Calculated properties

When a Si dopant on a Ga site next to a S dopant on an As site (Si<sub>Ga</sub>–S<sub>As</sub>) in zinc-blende gallium monoarsenide is calculated with r²SCAN, the ε(2+/+) − E<sub>v</sub> is 0.74 eV and the ε(+/0) − E<sub>v</sub> is 0.87 eV. We ran r2SCAN+rVV10 on Ca4TeSe3 in R3m and found that its lattice thermal conductivity κ<sub>a</sub> at room temperature from r2SCAN BTE calculations is 2.95 W m⁻¹ K⁻¹, its lattice thermal cond. κ<sub>latt</sub> ∥ b (T = 300 K, r2SCAN, Boltzmann eq.) is 2.95 W m⁻¹ K⁻¹, its lattice thermal conductivity along [001] at room temperature obtained by solving the BTE with r2SCAN force constants is 1.26 W m⁻¹ K⁻¹, its r2SCAN BTE mean free path Λ<sub>50</sub> at 50% thermal conductivity accumulation at room temperature is 11.4 nm, its isotopically pure average lattice thermal conductivity at room temperature (r2SCAN, BTE) is 2.42 W m⁻¹ K⁻¹ and its relative weight of four-phonon processes in the scattering of heat-conducting phonons at room temperature (r2SCAN Boltzmann transport) is 12.2 %. When HgBeO2 in I-42d is calculated with DD-r2SCANH with spin-orbit coupling, the E<sub>g</sub>^dir − E<sub>g</sub> (DD-r2SCANH) is 0.30 eV. When Ta<sub>6</sub>Ni<sub>16</sub>Si<sub>7</sub> G phase is calculated with r²SCAN, the real part of the dielectric constant at a wavelength of 633 nm is 6.3 and the ε″(633 nm) is 29. We ran r²SCAN on K2Cu2TiS4 in P42/mcm and found that its electron effective mass in the ab plane is 1.1 m_0 and its m<sub>e</sub>* along c is 1.7 m_0. We ran r²SCAN on Co5Al in Cmmm and found that its ħω_p is 5.70 eV, its square root of the mean-square Fermi velocity is 4.88 ×10⁵ m/s, its ρ<sub>0</sub> × λ is 9.17 ×10⁻¹⁶ Ω m², its minimum plasma frequency is 5.25 eV, its ħω_p (max) is 6.28 eV and its electrical resistivity times electron mean free path (ρ·λ) for transport along the best axis is 7.58 ×10⁻¹⁶ Ω m². We ran r2SCAN-L on HfTa in Pm-3m (-2.25% biaxial strain in the (001) plane, other dimensions held) and found that its density of electronic states g(E) within roughly 0.2 eV on either side of the Fermi level is 1.798 states/eV per atom, its average v<sub>F</sub> is 4.326 10⁵ m/s, its E<sub>strain</sub> is 19.84 meV atom⁻¹ and its avg. in-plane stress (+ = tension) is -7.111 GPa. When tetragonal FeNi<sub>2</sub>PdN in P4/mmm, #123 is calculated with r²SCAN (remark: metallic, and in good metals electrons carry most of the heat), the Pugh's ratio B/G is 2.63, the longitudinal sound velocity is 6.02 km s⁻¹, the transverse elastic wave velocity v<sub>t</sub> is 3.02 km s⁻¹, the Debye-averaged speed of sound is 3.39 km s⁻¹, the Debye temperature θ<sub>D</sub> is 454 K and the amorphous limit of the lattice thermal conductivity is 1.4 W m⁻¹ K⁻¹.